DFT results

## hexagonal CaZnOS (calcium zinc oxysulfide) [#186]
DFT (r2SCAN) results
unit cell volume (Z = 2): 137.9 Å³

## Heusler Ni2MnSn [Fm-3m]
WC results
unit cell volume (16 atoms): 214.0 Å³